## K2SnHfSe4 (space group P2/m, no. 10)
HISS+SOC results
volume of the conventional unit cell: 225.4 Å³
number of atoms in the cell: 8
volume per atom: 28.18 Å³

## YPd4Au7 (space group P-1, no. 2)
DFT (r2SCAN) results
cell volume (12 atoms): 206.9 Å³

## BaCd2AgZn (space group Fmm2, no. 42)
DFT-PBEsol results
conventional cell volume (20 atoms): 491.3 Å³

## LaY3Ge3 (space group R3c, no. 161)
HSEsol results
cell volume V (hexagonal axes): 1059 Å³
number of atoms in the cell: 42
volume per atom: 25.22 Å³

## TiV3O6 (space group R3, no. 146)
MACE-MPA-0 (machine-learned potential) results
unit-cell volume (hexagonal axes, Z = 3): 323.1 Å³
volume per atom: 10.77 Å³

## zincblende SnGe
DFT-PBE results
unit cell volume: 244.1 Å³
number of formula units Z: 4

## NiAu3 (space group P63/mmc, no. 194)
DFT-PBEsol results
unit cell volume: 123.3 Å³
number of atoms in the cell: 8
volume per atom: 15.42 Å³

## Ba2PtCu6Ga (space group R-3m, no. 166)
DFT (r2SCAN) results
volume of the unit cell (hexagonal axes, Z = 3): 594.3 Å³

## NbMoS4 (space group P-6m2, no. 187)
r²SCAN+D3(BJ)-ATM results
unit cell volume (Z = 1): 113.3 Å³

## BaFe2S4 (space group Imm2, no. 44)
r²SCAN+rVV10 results
volume of the unit cell (14 atoms): 356.6 Å³

## Nb8W (space group I4/mmm, no. 139)
DFT (r2SCAN) results
unit cell volume (18 atoms): 319.3 Å³
volume per atom: 17.74 Å³

## Cd3HgSSe3 (space group P3m1, no. 156)
PET-MAD-S 1.6 (machine-learned potential) results
volume of the conventional unit cell: 225.4 Å³
number of formula units Z: 1

## SrV11As8O35 (space group P4, no. 75)
r²SCAN+U results
volume of the unit cell (55 atoms): 744.7 Å³

## Cu6AgAu5 (space group Cmmm, no. 65)
DFT (r2SCAN) results
conventional cell volume (24 atoms): 348.0 Å³
volume per atom: 14.50 Å³

## B2Al3AsSb4 (space group Cm)
DFT (r2SCAN) results
conventional cell volume: 470.9 Å³
number of formula units Z: 2

## FePdNi (space group Ama2)
EAM (force field) results
remark: doubtful: it relaxed to a cell whose proportions differ from the given one's by over 8%
unit-cell volume (Z = 4): 150.7 Å³
volume per atom: 12.56 Å³

## Ti4AuAg (space group P4/mmm, no. 123)
BEEF-vdW results
unit cell volume (Z = 1): 104.9 Å³

## Mg2ScSn (space group P4/mmm, no. 123)
DFT-PBEsol results
volume of the unit cell (Z = 1): 84.95 Å³

## SeBr2Cl2 (space group I-42m, no. 121)
r²SCAN+rVV10 results
unit cell volume: 1144 Å³
number of atoms in the cell: 40
volume per atom: 28.61 Å³

## rubidium hexafluoroscandate (space group Fm-3m, no. 225)
DFT (r2SCAN) results
unit-cell volume: 792.6 Å³
number of formula units Z: 4
volume per atom: 19.82 Å³

## HfZrS4 (space group P2/m, no. 10)
PBE+D3(BJ) results
unit cell volume: 130.0 Å³
number of formula units Z: 1
volume per atom: 21.66 Å³

## Lu2Pd6BH (space group Fm-3m, no. 225)
DFT (r2SCAN) results
conventional cell volume (Z = 4): 582.0 Å³
volume per atom: 14.55 Å³

## LaAu2Zn2 (space group Fmmm, no. 69)
hybrid DFT (HSE06) results
unit cell volume (20 atoms): 423.9 Å³
volume per atom: 21.20 Å³

## K4ZnAs2 (space group R-3m, no. 166)
r²SCAN+rVV10 results
unit cell volume (hexagonal axes, 21 atoms): 748.6 Å³
volume per atom: 35.65 Å³

## SrCaCl2F2 (space group P4/nmm, no. 129)
r²SCAN+rVV10 results
volume of the unit cell (12 atoms): 217.4 Å³
volume per atom: 18.12 Å³

## SnSi3O8 (space group C2/m, no. 12)
DFT-PBEsol results
unit cell volume (24 atoms): 212.3 Å³

## FeSi-type cobalt monosilicide
GFN1-xTB (tight binding) results
cell volume (Z = 4): 91.92 Å³

## PdCu3 (space group Cmcm)
DFT (r2SCAN) results
unit cell volume: 199.3 Å³
number of formula units Z: 4
volume per atom: 12.46 Å³

## Mn3HgTe4 (space group R3m, no. 160)
DFT-PBEsol results
remark: not the ground state
unit cell volume (hexagonal axes): 752.0 Å³
number of atoms in the cell: 24
volume per atom: 31.33 Å³

## KSbS2 (space group C2/c, no. 15)
MACE-MPA-0 (machine-learned potential) results
cell volume (16 atoms): 501.6 Å³

## NiZr4O3(PO4)(P2O7)3 (space group P1)
DFT (r2SCAN) results
volume of the unit cell (Z = 1): 606.4 Å³

## PtGa2SiS6 (space group P-1, no. 2)
r²SCAN+rVV10 results
unit-cell volume (40 atoms): 847.2 Å³
volume per atom: 21.18 Å³